ScNb2Si2 (scandium niobium silicide) [P4/mbm], (100) face, d_slab = 13.7 Å by BEEF-vdW -> WF 4.09 eV
Y2Pd2O5 (yttrium palladium oxide) [P4_2/m] by HSE06 -> theoretical smallest valence-to-conduction band separation at the same k-point 3.16 eV, theoretical E_gap with SO coupling 2.98 eV